Simulation summary

Within DFT-r2SCAN, Ni2MnGe (Cmcm) is found to have a Bader partial charge averaged over Ni sites of -0.33 e, a Bader partial charge averaged over Mn sites of 0.77 e and a Bader partial charge averaged over Ge sites of -0.11 e. HfZr2P2 (P4/mbm, no. 127) was studied in DFT-r2SCAN, where its Bader partial charge averaged over Hf sites equals 0.88 e, its Bader partial charge averaged over Zr sites equals 1.34 e and its Bader partial charge averaged over P sites equals -1.78 e. Ni3Se4 (R-3m) was studied in r2SCAN+rVV10, where its Bader partial charge averaged over Ni sites equals 0.32 e and its Bader partial charge averaged over Se sites equals -0.24 e. Within DFT-r2SCAN, Hf2Ni3AuAl2 (P3m1, no. 156) is found to have a Bader partial charge averaged over Hf sites of 1.72 e, a Bader partial charge averaged over Ni sites of -1.56 e, a Bader partial charge averaged over Au sites of -2.05 e and a Bader partial charge averaged over Al sites of 1.65 e. MgGa2 (Pbam, no. 55) was studied in DFT-r2SCAN, where its Bader partial charge averaged over Mg sites equals 1.57 e and its Bader partial charge averaged over Ga sites equals -0.78 e. Within r2SCAN+rVV10, Rb4OCl (C2/c, no. 15) is found to have a Bader partial charge averaged over Rb sites of 0.63 e, a Bader partial charge averaged over O sites of -1.51 e and a Bader partial charge averaged over Cl sites of -0.92 e. Within r2SCAN+rVV10, KAcSnBr6 (P42nm, no. 102) is found to have a Bader partial charge averaged over K sites of 0.84 e, a Bader partial charge averaged over Ac sites of 2.18 e, a Bader partial charge averaged over Sn sites of 1.25 e and a Bader partial charge averaged over Br sites of -0.71 e. Ba2AgZn3Ga4 (P-4m2) was studied in DFT-r2SCAN, where its Bader partial charge averaged over Ba sites equals 1.23 e, its Bader partial charge averaged over Ag sites equals -0.51 e, its Bader partial charge averaged over Zn sites equals -0.25 e and its Bader partial charge averaged over Ga sites equals -0.30 e. Within r2SCAN+rVV10, Cs2EuAt4 (I4/mmm) is found to have a Bader partial charge averaged over Cs sites of 0.84 e, a Bader partial charge averaged over Eu sites of 1.39 e and a Bader partial charge averaged over At sites of -0.77 e. eta-Fe5Si3 was studied in DFT-r2SCAN, where its Bader partial charge averaged over Fe sites equals 0.06 e and its Bader partial charge averaged over Si sites equals -0.10 e. Within r2SCAN+rVV10, In2GaTe4 (I-42m, no. 121) is found to have a Bader partial charge averaged over In sites of 0.72 e, a Bader partial charge averaged over Ga sites of 0.69 e and a Bader partial charge averaged over Te sites of -0.53 e. RbInUCl6 (P-31c) was studied in r2SCAN+U, where its Bader partial charge averaged over Rb sites equals 0.90 e, its Bader partial charge averaged over In sites equals 0.83 e, its Bader partial charge averaged over U sites equals 2.44 e and its Bader partial charge averaged over Cl sites equals -0.69 e. Within DFT-r2SCAN, Sc4Zr2S9 (P-3c1) is found to have a Bader partial charge averaged over Sc sites of 1.86 e, a Bader partial charge averaged over Zr sites of 1.99 e and a Bader partial charge averaged over S sites of -1.27 e. Within r2SCAN+U, Rb2NpCl6 (Fm-3m) is found to have a Bader partial charge averaged over Rb sites of 0.90 e, a Bader partial charge averaged over Np sites of 2.32 e and a Bader partial charge averaged over Cl sites of -0.69 e. Within DFT-r2SCAN, Na2YbMoO4(PO4) (Ibca, no. 73) is found to have a Bader partial charge averaged over Na sites of 0.91 e, a Bader partial charge averaged over Yb sites of 2.25 e, a Bader partial charge averaged over Mo sites of 2.71 e, a Bader partial charge averaged over P sites of 3.88 e and a Bader partial charge averaged over O sites of -1.33 e. Within DFT-r2SCAN, HfSnO4 (Cmmm, no. 65) is found to have a Bader partial charge averaged over Hf sites of 2.75 e, a Bader partial charge averaged over Sn sites of 2.61 e and a Bader partial charge averaged over O sites of -1.34 e. PdGa12Al6 (R-3, no. 148) was studied in DFT-r2SCAN, where its Bader partial charge averaged over Pd sites equals -0.61 e, its Bader partial charge averaged over Ga sites equals -0.41 e and its Bader partial charge averaged over Al sites equals 0.93 e. Within DFT-r2SCAN, Fe2Co3Ge (P-3m1, no. 164) is found to have a Bader partial charge averaged over Fe sites of 0.37 e, a Bader partial charge averaged over Co sites of -0.19 e and a Bader partial charge averaged over Ge sites of -0.16 e. FeRh3 (I4/mmm, no. 139) was studied in DFT-r2SCAN, where its Bader partial charge averaged over Fe sites equals 0.77 e and its Bader partial charge averaged over Rh sites equals -0.26 e. Within DFT-r2SCAN, CaGe2As2 (P42mc) is found to have a Bader partial charge averaged over Ca sites of 1.50 e, a Bader partial charge averaged over Ge sites of 0.22 e and a Bader partial charge averaged over As sites of -0.97 e. Within DFT-r2SCAN, MgZr2In2 (P4/mbm) is found to have a Bader partial charge averaged over Mg sites of 1.41 e, a Bader partial charge averaged over Zr sites of 1.14 e and a Bader partial charge averaged over In sites of -1.84 e. Within r2SCAN+U, Na4CuTeO6 (C2/c, no. 15) is found to have a Bader partial charge averaged over Na sites of 0.87 e, a Bader partial charge averaged over Cu sites of 1.12 e, a Bader partial charge averaged over Te sites of 3.32 e and a Bader partial charge averaged over O sites of -1.32 e. Within r2SCAN+rVV10, PbGa2Se2S2 (Cccm, no. 66) is found to have a Bader partial charge averaged over Pb sites of 1.13 e, a Bader partial charge averaged over Ga sites of 1.20 e, a Bader partial charge averaged over Se sites of -0.81 e and a Bader partial charge averaged over S sites of -0.95 e. Within r2SCAN+rVV10, RbGaZrBr6 (P-31c, no. 163) is found to have a Bader partial charge averaged over Rb sites of 0.86 e, a Bader partial charge averaged over Ga sites of 0.72 e, a Bader partial charge averaged over Zr sites of 2.26 e and a Bader partial charge averaged over Br sites of -0.64 e.